DFT results

Ge<sub>5</sub>Si (No. 44) by DFT-PBEsol -> cell volume (Z = 2) 267.4 Å³, volume per atom 22.28 Å³
GeCl<sub>3</sub> (No. 167) by DFT-r2SCAN -> unit cell volume (hexagonal axes, 24 atoms) 583.7 Å³, volume per atom 24.32 Å³
In2SiS3 (P-1) by r2SCAN+rVV10 -> unit cell volume 301.0 Å³, number of atoms in the cell 12
C<sub>2</sub>BiO<sub>3</sub> (No. 12) by rev-vdW-DF2 -> unit cell volume 335.2 Å³, number of atoms in the cell 24
Sc5Pb4 (C2/m) by r2SCAN+SOC -> volume of the conventional unit cell 435.3 Å³, number of formula units Z 2
Sn<sub>7</sub>Ir<sub>2</sub>Ca (No. 139) by MACE-MPA-0 (machine-learned potential) -> volume of the unit cell 480.1 Å³, number of atoms in the cell 20, volume per atom 24.00 Å³
InTlLa<sub>3</sub> (No. 44) by DFT-PBEsol -> unit cell volume (10 atoms) 308.5 Å³
KBC (No. 194) by AM05 -> cell volume (6 atoms) 69.55 Å³, volume per atom 11.59 Å³
Al<sub>2</sub>NiCo (No. 123) by PET-OMat-S (machine-learned potential) -> cell volume V (4 atoms) 47.38 Å³
ZnAgGd<sub>2</sub> (No. 123) by CHGNet 0.3.0 (machine-learned potential) -> unit cell volume 97.05 Å³, number of formula units Z 1
MgRh4Al3 (Im-3m) by DFT-r2SCAN -> unit cell volume 215.8 Å³, number of formula units Z 2
MnMg<sub>2</sub>O<sub>3</sub> (No. 164) by r2SCAN+U -> cell volume (12 atoms) 118.2 Å³
PuSb (Pm-3m) by DFT-r2SCAN -> volume of the conventional unit cell 54.51 Å³, number of formula units Z 1, volume per atom 27.26 Å³
K<sub>2</sub>H<sub>2</sub>C(OH)<sub>2</sub> (No. 2) by r2SCAN+rVV10 -> volume of the unit cell 714.4 Å³, number of formula units Z 6
CdRbCs<sub>2</sub>F<sub>6</sub> (No. 12) by DFT-HSE06 -> volume of the unit cell 438.4 Å³, number of formula units Z 2
layered LiCoO2 (R-3m) by DFT-r2SCAN -> volume of the unit cell (hexagonal axes, 12 atoms) 95.28 Å³